DFT results

Calculations on Nb on Po's site in PoO2 (Fm-3m) with hybrid DFT (HSE06) yield a transition level above valence band (+1/0) of 2.58 eV and a transition level below conduction band (+1/0) of 0.00 eV.
With r²SCAN+rVV10 shifted to the HSE06 gap, we obtain for Ba2PI (R-3m) a refractive index at long wavelengths of 2.34, an electronic permittivity of 5.46, a refractive index at 589 nm of 2.71, a birefringence at long wavelengths of 0.006, a birefringence at 589 nm of 0.049 and an onset of direct absorption at 1 per μm of 1.93 eV.
Calculations on a neutral native As interstitial in AuSrAs (#187) (36-atom cell, from the pure elements) with hybrid DFT (HSE06) (remark: doubtful: it includes the strain energy of another functional's geometry) yield a defect formation energy of 1.87 eV.
Calculations on CdPb2TeO6 (#15) with hybrid DFT (HSE06) yield a calculated least direct gap of 3.75 eV, a calculated band gap with spin-orbit coupling of 3.18 eV and a calculated least direct gap with spin-orbit coupling of 3.73 eV.